DFT results

Fe2 Li5 Mn3 N5 (Pmn2_1) was studied in DFT-LDA, where its conventional cell volume equals 269.7 Å³ and its number of formula units Z equals 2.
Within PET-MAD-S 1.6 (machine-learned potential), As1 Ga2 In3 P4 (R3m) is found to have a conventional cell volume (hexagonal axes) of 721.3 Å³, a number of formula units Z of 3 and a volume per atom of 24.04 Å³.